We ran r2SCAN+D3(BJ)-ATM on As_Se (site 2 of 3) in Cs2La2SSe3 [P3m1, no. 156] (8.33% As doping) and found that its net spin moment of the cell is 1 μB and its largest spin moment on one atom is 0.557 μB.

We ran AFQMC on HgZnS2 [R3m, no. 160] and found that its cohesive energy is 2.587 eV/atom.

We ran r2SCAN+rVV10 on AgBSe2 [P-1] and found that its energy above hull is 117 meV/atom, its cohesive energy is 3.77 eV/atom and its density is 4.78 g/cm³.

When LiCd2AlTe4 [I-42m] is calculated with DFT-r2SCAN, the lowest optical phonon at the zone centre (negative if imaginary) is 45.40 cm⁻¹.

We ran r2SCAN+rVV10 on Na2TlSbS4 [P-421c, no. 114] and found that its electrons per atom (filled shells, Tl 6s) is 1.9, its band centre from the valence band top (filled shells, Tl 6s) is -3.77 eV, its electrons per atom (filled shells, Tl 6p) is 1.0, its electrons per atom (filled shells, Sb 5s) is 1.3, its band centre from the valence band top (filled shells, Sb 5s) is -10.55 eV and its electrons per atom (filled shells, Sb 5p) is 2.5.

When BaFeSn [Cmcm] is calculated with DFT-r2SCAN, the density is 5.73 g/cm³, the energy above competing phases is 90 meV/atom, the cohesive energy is 3.79 eV/atom and the states at Fermi level is 0.44 per eV per atom.

We ran DFT-r2SCAN on Sr2AlSn3 [R3m] and found that its logarithmic mean energy of the phonons that couple in r2SCAN is 12.2 meV and its product of λ and the phonons' mean square energy in r2SCAN is 79 meV².

When La4Zn2Ga [R-3m] is calculated with DFT-r2SCAN, the electrons per atom (filled shells, Ga 4s) is 1.3, the band centre from the Fermi level (filled shells, Ga 4s) is -5.84 eV, the electrons per atom (filled shells, Ga 4p) is 2.1 and the band centre from the Fermi level (filled shells, Ga 4p) is -1.40 eV.

We ran r2SCAN+rVV10 on a Pd3S(110)/Zr5Si3(10-10) junction and found that its work of separation is 4.63 J/m², its shortest distance across is 2.28 Å and its contact potential is 1.38 eV.

When BaAgSF [P4/nmm] is calculated with DFT-HSE06, the calculated least direct gap is 2.59 eV.

When CsHg(SO4)2 [P-3, no. 147] is calculated with DFT-r2SCAN, the states at Fermi level with spin-orbit coupling is 0.41 per eV per atom.

We ran r2SCAN+rVV10 on Cs4Sr3Br10 [I4/mmm, no. 139] and found that its energy above hull is 42 meV/atom, its cohesive energy is 3.63 eV/atom and its density is 3.68 g/cm³.

When Co2FeGa [Fm-3m] is calculated with DFT-r2SCAN, the highest phonon frequency is 301 cm-1, the mean phonon frequency is 218 cm-1, the Debye temperature of the mean phonon frequency is 418 K, the widest phonon gap is 0 cm-1, the zero point energy is 40.5 meV/atom and the isochoric specific heat at 298 K is 0.372 J/(g K).

When Sr2SBr2 [P-3m1, no. 164] is calculated with r2SCAN+rVV10, the electron density of states mass is 1.5 m_e, the effective density of conduction states at 300 K is 4.4e+19 per cm³, the distance to the next conduction band is 1.98 eV, the hole mass is 1.4 m_e, the hole density of states mass is 1.4 m_e and the effective density of valence states at 300 K is 4e+19 per cm³.

When HfFeGe [P-62m, no. 189] is calculated with DFT-r2SCAN, the mean phonon frequency (Hf) is 124 cm-1, the mean phonon frequency (Fe) is 194 cm-1 and the mean phonon frequency (Ge) is 209 cm-1.

We ran PBEsol+SOC on CoO [P42/mmc, no. 131] and found that its magnetic moment is 0.23 μB per atom.

We ran DFT-HSE06 on AcLuTe3 [Cmcm] (remark: without LO-TO splitting) and found that its highest zone-center phonon is 161 cm⁻¹.

We ran DFT-r2SCAN on NiRhPt2 [I4/mmm, no. 139] and found that its magnetisation is 0.52 T and its spin polarisation at Fermi level is -15 %.

We ran DFT-r2SCAN on NaCl-type LaBi and found that its calculated band gap is 0.00 eV. In experiments on LaBi (Fm-3m), the band gap is 0 eV (NaCl type, a metal, no gap).

When FrMgVF6 [Imma, no. 74] is calculated with r2SCAN+U, the mean field temperature is 5.6 K, the Curie Weiss temperature is -5.6 K, the magnon bandwidth is 1.5 meV, the fastest magnon speed is 0.82 km/s and the slowest magnon speed is 0.09 km/s.

We ran PET-OMAD-S (machine-learned potential) on RhAl [P213, no. 198] and found that its volume is 13.6 Å³ per atom.

We ran r2SCAN+rVV10 on Sb2Se3 [Fdd2, no. 43] and found that its electrons per atom (filled shells, Sb 5s) is 1.9, its band centre from the valence band top (filled shells, Sb 5s) is -8.74 eV, its electrons per atom (filled shells, Sb 5p) is 2.5, its electrons per atom (filled shells, Se 4p) is 4.4 and its band centre from the valence band top (filled shells, Se 4p) is -2.87 eV.

We ran optPBE-vdW on SiH4 [I-43m, no. 217] (-2.4% biaxial strain parallel to (111)) (remark: doubtful) and found that its electron effective mass is 0.90 electron masses.

When Zn3SbI3 [Pm, no. 6] is calculated with r2SCAN+rVV10, the energy above hull is 13 meV/atom, the cohesive energy is 2.18 eV/atom, the density is 5.00 g/cm³ and the formation energy with spin-orbit coupling is -0.425 eV/atom.